Simulation summary

Within SCAN+rVV10, Fe3Pt6Sc2Zr [C2/m] (remark: doubtful: it includes the strain energy of another functional's geometry) is found to have a ΔE_mix vs. P4/mmm ScFePt2 and P4/mmm ZrFePt2 of -11.88 meV per atom.